When tetragonal calcium disilicide is calculated with vdW-DF-cx, the volume of the unit cell (12 atoms) is 245.8 Å³.
We ran r²SCAN on PmUSn3 (Pmma, orthorhombic) and found that its volume of the unit cell (Z = 8) is 1108 Å³ and its volume per atom is 27.70 Å³.
We ran PBE0 on rubidium hydroxide (Pnma, orthorhombic) and found that its volume of the unit cell is 212.5 Å³, its number of formula units Z is 4 and its volume per atom is 17.71 Å³.
We ran r²SCAN on tristrontium dibismuthide (R-3, rhombohedral) and found that its volume of the unit cell (hexagonal axes, Z = 9) is 1821 Å³ and its volume per atom is 40.46 Å³.
When GeSiN2O (Cc, monoclinic) is calculated with SevenNet-l3i5 (machine-learned potential), the volume of the unit cell is 262.3 Å³ and the number of atoms in the cell is 20.
We ran PET-OMat-S (machine-learned potential) on YAuSe2 (R-3m) and found that its volume of the unit cell (hexagonal axes, 12 atoms) is 373.4 Å³.
When Zn2Cd2SeTe3 (R3m, rhombohedral) is calculated with GGA-PBE, the volume of the unit cell (hexagonal axes, 24 atoms) is 749.3 Å³.
When wurtzite cadmium(II) telluride (P6_3mc, hexagonal) is calculated with WC, the volume of the unit cell is 137.8 Å³ and the number of atoms in the cell is 4.